{"formula": "tetragonal distrontium zinc disilicate", "sg": "No. 113", "case": "Si antisite on the Zn site, defect formation energy minimized over growth conditions", "xc": "r2SCAN with HSE06 band edges", "remark": "further charges may be stable", "formation energy in the +2 charge state with the Fermi level at the valence band maximum [eV]": -5.82, "formation energy in the +1 charge state with the Fermi level at the valence band maximum [eV]": -0.88, "formation energy in the 0 charge state with the Fermi level at the valence band maximum [eV]": 3.46}
{"formula": "monoclinic KSb", "sg": "No. 14", "case": "O dopant on a Sb site, 4e (0.32, 0.6, 0.29), under optimal growth conditions for forming this defect", "xc": "r2SCAN+rVV10 with HSE06 band edges", "formation energy in the +1 charge state with the Fermi level at the valence band maximum [eV]": 1.44, "formation energy in the 0 charge state with the Fermi level at the valence band maximum [eV]": 1.78, "formation energy in the -1 charge state with the Fermi level at the valence band maximum [eV]": 2.36}
{"formula": "CuAu-ordered GaAlAs2", "sg": "P-4m2", "case": "Al on Ga's site, in the growth that favours it most", "xc": "r2SCAN with HSE06 band edges", "formation energy in the 0 charge state with the Fermi level at the valence band maximum [eV]": -0.01}
{"formula": "monoclinic Cs3Al2Sb3", "sg": "No. 11", "case": "Al self-interstitial, defect formation energy minimized over growth conditions", "xc": "r2SCAN+rVV10 with HSE06 band edges", "formation energy in the +2 charge state with the Fermi level at the valence band maximum [eV]": 1.18, "formation energy in the +1 charge state with the Fermi level at the valence band maximum [eV]": 1.36, "formation energy in the 0 charge state with the Fermi level at the valence band maximum [eV]": 2.28, "formation energy in the -1 charge state with the Fermi level at the valence band maximum [eV]": 3.92}
{"formula": "B1 strontium monoselenide", "case": "Li at an interstitial site, defect formation energy minimized over growth conditions", "xc": "r2SCAN+rVV10 with HSE06 band edges", "formation energy in the +1 charge state with the Fermi level at the valence band maximum [eV]": -1.84, "formation energy in the 0 charge state with the Fermi level at the valence band maximum [eV]": 1.18}
{"formula": "monoclinic strontium gallate", "sg": "No. 14", "case": "Ga antisite on the Sr site, 4e (0.22, 0.61, 0.23), under optimal growth conditions for forming this defect", "xc": "r2SCAN with HSE06 band edges", "formation energy in the 0 charge state with the Fermi level at the valence band maximum [eV]": 2.27, "formation energy in the -1 charge state with the Fermi level at the valence band maximum [eV]": 5.42}
{"formula": "Ag3NSeO3", "sg": "R3c", "case": "Ag vacancy, in equilibrium with the phases into which the crystal would decompose", "xc": "r2SCAN with HSE06 band edges", "formation energy in the +1 charge state with the Fermi level at the valence band maximum [eV]": -0.54, "formation energy in the 0 charge state with the Fermi level at the valence band maximum [eV]": -0.07}
{"formula": "rhombohedral Bi3ScO6", "sg": "No. 148", "case": "Sn dopant on a Bi site, defect formation energy minimized over growth conditions", "xc": "r2SCAN with HSE06 band edges", "formation energy in the 0 charge state with the Fermi level at the valence band maximum [eV]": 1.91, "formation energy in the -1 charge state with the Fermi level at the valence band maximum [eV]": 3.68}
{"formula": "tetragonal AgCd2GaSe4", "sg": "No. 121", "case": "Si dopant on a Ga site, defect formation energy minimized over growth conditions", "xc": "r2SCAN+rVV10 with HSE06 band edges", "formation energy in the +1 charge state with the Fermi level at the valence band maximum [eV]": -0.41, "formation energy in the 0 charge state with the Fermi level at the valence band maximum [eV]": 1.02}
{"formula": "orthorhombic perovskite praseodymium indate", "case": "missing Pr atom, defect formation energy minimized over growth conditions", "xc": "r2SCAN with HSE06 band edges", "formation energy in the +3 charge state with the Fermi level at the valence band maximum [eV]": 3.70, "formation energy in the +1 charge state with the Fermi level at the valence band maximum [eV]": 3.74, "formation energy in the -1 charge state with the Fermi level at the valence band maximum [eV]": 6.22, "formation energy in the -2 charge state with the Fermi level at the valence band maximum [eV]": 7.31, "formation energy in the -3 charge state with the Fermi level at the valence band maximum [eV]": 8.92}
{"formula": "orthorhombic BaSbO2Cl", "sg": "No. 63", "case": "missing Sb atom, defect formation energy minimized over growth conditions", "xc": "r2SCAN with HSE06 band edges", "remark": "further charges may be stable", "formation energy in the -2 charge state with the Fermi level at the valence band maximum [eV]": 7.15, "formation energy in the -3 charge state with the Fermi level at the valence band maximum [eV]": 9.54}
{"formula": "monoclinic lutetium disilicate", "sg": "No. 12", "case": "Si self-interstitial, defect formation energy minimized over growth conditions", "xc": "r2SCAN with HSE06 band edges", "remark": "further charges may be stable", "formation energy in the -2 charge state with the Fermi level at the valence band maximum [eV]": 15.88}